Crystal & Space group & Theory & Ag-site V_zz [×10²¹ V/m²] & Ag quadrupolar asymmetry parameter η_Q \\
\hline
La7Ag2Te2 & Imm2 & DFT-r2SCAN & -8.46 & 0.02 \\